Ca4MgSi2N6 (Fddd) | DFT (r2SCAN) | constant-volume heat capacity at 50 K: 29 J/(mol K) | constant-volume heat capacity at 100 K: 91 J/(mol K) | constant-volume heat capacity at 200 K: 183 J/(mol K) | constant-volume heat capacity at 298 K: 235 J/(mol K) | constant-volume heat capacity at 600 K: 294 J/(mol K) | constant-volume heat capacity at 1000 K: 312 J/(mol K)
Ca1 Cu2 Ge2 (I4/mmm, tetragonal) | DFT (r2SCAN) | constant-volume heat capacity at 50 K: 37.0 J/(mol K) | constant-volume heat capacity at 100 K: 82.5 J/(mol K) | constant-volume heat capacity at 200 K: 111.0 J/(mol K) | constant-volume heat capacity at 298 K: 118.5 J/(mol K) | constant-volume heat capacity at 600 K: 123.0 J/(mol K) | constant-volume heat capacity at 1000 K: 124.0 J/(mol K)
Cd1 Mg2 O3 (P-3m1, trigonal) | DFT (r2SCAN) | constant-volume heat capacity at 50 K: 11.4 J/(mol K) | constant-volume heat capacity at 100 K: 41.4 J/(mol K) | constant-volume heat capacity at 200 K: 94.8 J/(mol K) | constant-volume heat capacity at 298 K: 119.4 J/(mol K) | constant-volume heat capacity at 600 K: 141.0 J/(mol K) | constant-volume heat capacity at 1000 K: 146.4 J/(mol K)
barium arsenate (Ba3(AsO4)2) (R-3m, rhombohedral) | DFT (r2SCAN) | constant-volume heat capacity at 50 K: 74 J/(mol K) | constant-volume heat capacity at 100 K: 146 J/(mol K) | constant-volume heat capacity at 200 K: 216 J/(mol K) | constant-volume heat capacity at 298 K: 254 J/(mol K) | constant-volume heat capacity at 600 K: 300 J/(mol K) | constant-volume heat capacity at 1000 K: 315 J/(mol K) [measured: heat capacity = 257.2 J/(mol K) (298.15 K)]
Mo1 N3 Y1 (Ama2, orthorhombic) | DFT (r2SCAN) | constant-volume heat capacity at 50 K: 15.0 J/(mol K) | constant-volume heat capacity at 100 K: 39.5 J/(mol K) | constant-volume heat capacity at 200 K: 73.0 J/(mol K) | constant-volume heat capacity at 298 K: 92.0 J/(mol K) | constant-volume heat capacity at 600 K: 113.5 J/(mol K) | constant-volume heat capacity at 1000 K: 120.5 J/(mol K)
half-Heusler ScAuSn (F-43m, cubic) | DFT (r2SCAN) | constant-volume heat capacity at 50 K: 25.8 J/(mol K) | constant-volume heat capacity at 100 K: 51.9 J/(mol K) | constant-volume heat capacity at 200 K: 67.5 J/(mol K) | constant-volume heat capacity at 298 K: 71.4 J/(mol K) | constant-volume heat capacity at 600 K: 73.8 J/(mol K) | constant-volume heat capacity at 1000 K: 74.4 J/(mol K)
CoMnSe2 (P-4m2) | r2SCAN+rVV10 | constant-volume heat capacity at 50 K: 34.0 J/(mol K) | constant-volume heat capacity at 100 K: 66.8 J/(mol K) | constant-volume heat capacity at 200 K: 88.8 J/(mol K) | constant-volume heat capacity at 298 K: 94.4 J/(mol K) | constant-volume heat capacity at 600 K: 98.4 J/(mol K) | constant-volume heat capacity at 1000 K: 99.2 J/(mol K)
Ba1 Ga4 O12 Sb2 (I4/m, tetragonal) | DFT (r2SCAN) | constant-volume heat capacity at 50 K: 48 J/(mol K) | constant-volume heat capacity at 100 K: 133 J/(mol K) | constant-volume heat capacity at 200 K: 272 J/(mol K) | constant-volume heat capacity at 298 K: 352 J/(mol K) | constant-volume heat capacity at 600 K: 435 J/(mol K) | constant-volume heat capacity at 1000 K: 460 J/(mol K)
Cd1 S1 Te4 Zn4 (Imm2, orthorhombic) | r2SCAN+rVV10 | constant-volume heat capacity at 50 K: 100 J/(mol K) | constant-volume heat capacity at 100 K: 178 J/(mol K) | constant-volume heat capacity at 200 K: 226 J/(mol K) | constant-volume heat capacity at 298 K: 238 J/(mol K) | constant-volume heat capacity at 600 K: 247 J/(mol K) | constant-volume heat capacity at 1000 K: 248 J/(mol K)
Pr2O3 (Ia-3) | DFT (r2SCAN) | constant-volume heat capacity at 50 K: 19.5 J/(mol K) | constant-volume heat capacity at 100 K: 49.5 J/(mol K) | constant-volume heat capacity at 200 K: 88.5 J/(mol K) | constant-volume heat capacity at 298 K: 105.0 J/(mol K) | constant-volume heat capacity at 600 K: 119.0 J/(mol K) | constant-volume heat capacity at 1000 K: 122.5 J/(mol K) [measured: Pr2O3 (phase not stated): heat capacity = 120.4 J/(mol K) (300 K)]
B2 Co1 Ir5 Mg2 (P4/mbm, tetragonal) | DFT (r2SCAN) | constant-volume heat capacity at 50 K: 56 J/(mol K) | constant-volume heat capacity at 100 K: 125 J/(mol K) | constant-volume heat capacity at 200 K: 190 J/(mol K) | constant-volume heat capacity at 298 K: 216 J/(mol K) | constant-volume heat capacity at 600 K: 240 J/(mol K) | constant-volume heat capacity at 1000 K: 246 J/(mol K)
Bi1 Fe1 Mn1 O6 Sr1 (R3, rhombohedral) | r2SCAN+U | constant-volume heat capacity at 50 K: 34 J/(mol K) | constant-volume heat capacity at 100 K: 87 J/(mol K) | constant-volume heat capacity at 200 K: 164 J/(mol K) | constant-volume heat capacity at 298 K: 201 J/(mol K) | constant-volume heat capacity at 600 K: 235 J/(mol K) | constant-volume heat capacity at 1000 K: 244 J/(mol K)